First-principles data

Q: What does r²SCAN give for P$_2$Ti (C2/m)?
A: The volume of the conventional unit cell (12 atoms) is 185.8 Å³.

Q: What does MACE-MPA-0 (machine-learned potential) give for In3P2Sb (I-4m2)?
A: The volume of the conventional unit cell is 354.7 Å³, the number of atoms in the cell is 12 and the volume per atom is 29.56 Å³.

Q: What does GGA-PBE give for hexagonal B$_2$Ta?
A: The volume of the conventional unit cell (3 atoms) is 27.65 Å³.

Q: What does GGA-PBE give for GeTi (F$\bar{4}$3m)?
A: The volume of the conventional unit cell (Z = 4) is 200.7 Å³ and the volume per atom is 25.09 Å³.

Task: estimate the r²SCAN result for InPt$_9$Zr$_2$ (P4/mmm).
Answer: volume of the conventional unit cell 194.8 Å³ and number of formula units Z 1

Task: estimate the r²SCAN result for Fe$_4$Si$_2$Ti (P4$_2$/mnm).
Answer: volume of the conventional unit cell 177.4 Å³, number of formula units Z 2 and volume per atom 12.67 Å³

Q: What does r2SCAN+rVV10 give for Cs3Rb(O2)4 (I-42m)?
A: The volume of the conventional unit cell is 555.8 Å³, the number of atoms in the cell is 24 and the volume per atom is 23.16 Å³.

Task: estimate the MEAM (force field) result for FeMn$_6$Ni$_7$ (P4/mmm).
Answer: volume of the conventional unit cell (14 atoms) 163.9 Å³

Task: estimate the r²SCAN result for AlGe$_2$Ni$_8$ (C2/m).
Answer: volume of the conventional unit cell 248.2 Å³ and number of atoms in the cell 22

Q: What does vdW-DF3-opt2 give for Bi2InSe4Cl (C2/m)?
A: The volume of the conventional unit cell is 419.1 Å³ and the number of atoms in the cell is 16.

Task: estimate the GGA-PBEsol result for CuNi (P$\bar{6}$m2).
Answer: volume of the conventional unit cell 21.56 Å³ and number of atoms in the cell 2

Task: estimate the GGA-PBEsol result for FGeSr (R$\bar{3}$m).
Answer: volume of the conventional unit cell (hexagonal axes, Z = 6) 367.3 Å³

Task: estimate the EAM (force field) result for Ti4WCo3 (P4/mmm).
Answer: volume of the conventional unit cell (Z = 1) 119.5 Å³

Q: What does r²SCAN give for Sc2InAl3N6 (Pm)?
A: The volume of the conventional unit cell (Z = 1) is 120.5 Å³.

Q: What does HSE06 give for BaMg3Al2Si2O10F2 (C2)?
A: The volume of the conventional unit cell is 490.8 Å³, the number of atoms in the cell is 40 and the volume per atom is 12.27 Å³.

Q: What does r²SCAN give for LaGaTeO6 (P312)?
A: The volume of the conventional unit cell (Z = 1) is 120.5 Å³.